First-principles data

compound; symmetry; functional; estimated depth of the Ce³⁺ 5d level below the conduction band edge [eV]
Li₂SrO₂; P-3m1; r²SCAN+U, at the ground state's structure; 0.93